Simulation summary

Calculations on CaIn3Sn (Cmcm) with r2SCAN yield a Bader volume averaged over Ca sites of 15.8 Å^3, a Bader volume averaged over In sites of 28.0 Å^3 and a Bader volume averaged over Sn sites of 36.1 Å^3.

With r2SCAN, we obtain for cubic MnCrV2 (F-43m) a Bader volume averaged over V sites of 11.8 Å^3, a Bader volume averaged over Cr sites of 13.4 Å^3 and a Bader volume averaged over Mn sites of 14.7 Å^3.